Computed values

We ran r2SCAN meta-GGA on Fe$_2$Pd$_8$Cu (C2/m) and found that its μ$_{0M}$ is 0.67 T and its electron spin polarisation at ε$_F$ is -65 %.
When Pt$_2$CuAl$_3$ (P$\bar{3}$m1) is calculated with r2SCAN meta-GGA, the calculated density is 10.61 g/cm3, the mean nearest-neighbour distance is 2.580 Å, the a-axis lattice constant is 4.283 Å, the lattice parameter c is 5.270 Å and the mean distance d$_{avg}$ of the 8 nearest atoms from the Pt site is 2.627 Å.
We ran r2SCAN+rVV10 on RbPtGa4Ge2 (P4/mmm) and found that its G is 15 GPa and its elastic modulus is 43 GPa.
When Pr$_5$As$_2$O$_{10}$Cl (C2/m) is calculated with r2SCAN+rVV10, the calculated density is 5.98 g/cm3 and the energy relative to the most stable decomposition products is -20 meV/atom.
When C$_{12}$H$_8$N$_4$O (Fdd2) is calculated with r2SCAN+rVV10 shifted to the HSE06 gap, the n(0) is 1.78, the high-frequency dielectric constant ε$_∞$ is 3.16, the index of refraction n for 589 nm light is 1.83, the long-wavelength refractive-index anisotropy is 0.215, the birefringence (λ = 589 nm) is 0.243 and the Abbe number (ν$_d$) is 22.
When Pm2O2(CO3) (Cmcm) is calculated with r2SCAN meta-GGA, the ΔH$_f$ is -3.00 eV/atom.
We ran r2SCAN+rVV10 on CsAgZn$_2$Cl$_6$ (C2/c) and found that its convex hull distance ΔE$_{hull}$ is 24 meV/atom, its cohesion energy is 2.99 eV/atom and its calculated density is 3.59 g/cm3.
When a 2D sheet of MnFeS$_2$ (P$\bar{4}$m2) (2-layer) is calculated with rVV10 (remark: doubtful), the work function is 5.02 eV.
When SrCa$_2$Mg (P4mm) is calculated with r2SCAN meta-GGA, the N(E$_F$) is 1.05 per eV per atom.
When a neutral Ag-site vacancy (V$_{\mathrm{Ag}}$) in Y$_3$Ag$_2$Al$_7$ (R$\bar{3}$m) (Ag-rich regime) is calculated with r2SCAN meta-GGA, the unrelaxed E$_{form}$ is 1.11 eV and the total magnetic moment change ΔM is 0.0 Bohr magnetons.
When La$_2$Ag$_3$In$_4$Ga (P$\bar{4}$m2) is calculated with r2SCAN meta-GGA, the CIELAB lightness L* is 78, the a* (CIELAB colour) is 1, the CIE 1976 b* coordinate is 2 and the colour coordinate C* (CIELAB) is 2.
We ran r2SCAN+U on CuAuCrO5 (Cmc21) and found that its largest site-resolved magnetic moment is 0.85 Bohr magnetons, its μ$_{0M}$ is 0.00 T and its E(lowest non-FM order) − E(FM) is -16 meV per magnetic atom.
We ran r2SCAN meta-GGA on the Si(001)–Mo$_3$Si interface, with segregated Zn and found that its interfacial energy σ is 1.48 J m⁻².
When the AlGaAs$_2$(001)–ScH$_2$ interface is calculated with r2SCAN meta-GGA, the interfacial energy σ is -0.01 J m⁻².
When CoRuZnGe (F$\bar{4}$3m) is calculated with r2SCAN meta-GGA, the per-atom electron population of the occupied Co(3d) states is 8.0, the occupied Co 3d band center relative to the Fermi level is -1.79 eV, the per-atom electron population of the occupied Ru(4d) states is 7.8, the occupied Ru 4d band center relative to the Fermi level is -2.54 eV, the per-atom electron population of the occupied Zn(3d) states is 9.9 and the occupied Zn 3d band center relative to the Fermi level is -7.61 eV.
We ran r2SCAN meta-GGA on Th2PuP3 (Immm) and found that its modulus of the Pu atomic spin moment with SO coupling is 4.62 Bohr magnetons.
When SrZn3Si (I4mm) is calculated with HSE06 hybrid DFT, the second-order elastic constant C$_{44}$ is 48.55 GPa, the VRH Poisson's ratio is 0.203, the aggregate compressional wave velocity V$_P$ is 4.778 km s⁻¹, the transverse elastic wave velocity in the polycrystal is 2.916 km s⁻¹ and the Debye characteristic temperature from elastic data is 354.1 K.
When Ta$_2$Ni$_2$Ru (P4/mbm) is calculated with r2SCAN meta-GGA, the CIELAB lightness L* is 78, the a* (CIELAB colour) is 2, the CIE 1976 b* coordinate is -2 and the colour coordinate C* (CIELAB) is 3.
We ran r2SCAN+rVV10 on anti-ThCr2Si2-type La$_2$BiO$_2$(103) on top of orthorhombic YGe$_3$(010) and found that its work of separation is 1.50 J m⁻², its closest atomic contact across the interface is 2.21 Å and its contact potential difference Φ(La$_2$BiO$_2$) − Φ(YGe$_3$) is 0.976 eV.
We ran PET-OMat-S (machine-learned potential) on MgHg$_2$S$_2$Se (Cmc2$_1$) and found that its arithmetic mean of the Voigt and Reuss shear moduli is 16.23 GPa, its Young's modulus (Voigt–Reuss–Hill average) is 43.74 GPa, its VRH Poisson's ratio is 0.348, its aggregate compressional wave velocity V$_P$ is 3.442 km s⁻¹, its transverse elastic wave velocity in the polycrystal is 1.664 km s⁻¹ and its Debye characteristic temperature from elastic data is 185.9 K.
When hexagonal YGa$_2$(10$\bar{1}$1) on top of cubic KTaO$_3$(110) is calculated with r2SCAN+rVV10, the closest atomic contact across the interface is 2.14 Å and the interface dipole barrier is 0.145 eV.
When BaMgCu$_2$P$_2$ (P$\bar{3}$m1) is calculated with DFT-LDA (remark: doubtful: it includes the strain energy of another functional's geometry), the ΔH$_f$ is -0.64 eV/atom.
We ran r2SCAN meta-GGA on Mg$_5$CrSe$_6$ (C2/m) and found that its mean Mg Bader volume is 6.1 Å3, its mean Cr Bader volume is 12.5 Å3 and its mean Se Bader volume is 33.5 Å3.
We ran r2SCAN+U on Mn5W(PO4)6 (P1) and found that its G is 38 GPa and its elastic modulus is 101 GPa.